{"compound": "orthorhombic Na₂HgBr₃Cl", "space_group": "#38", "method": "BEEF-vdW", "volume [Å³/atom]": 30.2}
{"compound": "monoclinic BaCeGeO₅", "space_group": "#15", "method": "DFT (r2SCAN)", "distance to the next conduction band [eV]": 0.00, "hole mass [m_e]": 2.2, "hole density of states mass [m_e]": 7.3, "effective density of valence states at 300 K [per cm³]": 5e+20, "distance to the next valence band [eV]": 0.20}